Calculated properties

formula & symmetry & functional & result \\
\hline
triclinic CdAlCl4 & P-1, triclinic & r²SCAN+rVV10 & density-of-states mass md* for holes 8.3 m₀; effective DOS Nv (T = 300 K) 6e+20 cm⁻³; energy offset between the first and second valence bands 1.56 eV \\
GdPoI & Pmmn & r²SCAN+rVV10 & density-of-states mass md* for holes 1.3 m₀; effective DOS Nv (T = 300 K) 3.8e+19 cm⁻³; energy separation to the next valence band of the same spin 0.21 eV \\
monoclinic Pb2MgBr6 & C2/m, monoclinic & r²SCAN+rVV10 & density-of-states mass md* for holes 1.1 m₀; effective DOS Nv (T = 300 K) 2.7e+19 cm⁻³; energy offset between the first and second valence bands 0.06 eV \\
monoclinic C16H6CoN10 & P21/c, monoclinic & r²SCAN+rVV10 & density-of-states mass md* for holes 4.0 m₀; effective DOS Nv (T = 300 K) 2e+20 cm⁻³; energy separation to the next valence band of the same spin 0.24 eV \\
triclinic PdIBr4 & P-1, triclinic & r²SCAN+rVV10 & density-of-states mass md* for holes 6.6 m₀; effective DOS Nv (T = 300 K) 4.2e+20 cm⁻³; energy separation to the next valence band of the same spin 0.06 eV \\
monoclinic CaPbI4 & C2/m, monoclinic & r²SCAN+rVV10 & density-of-states mass md* for holes 0.85 m₀; effective DOS Nv (T = 300 K) 2e+19 cm⁻³; energy offset between the first and second valence bands 0.49 eV \\
triclinic Mn3Sb4(N2H4)2(OH)2S8 & P-1, triclinic & r²SCAN+rVV10 & density-of-states mass md* for holes 12 m₀; effective DOS Nv (T = 300 K) 1e+21 cm⁻³; energy separation to the next valence band of the same spin 0.06 eV \\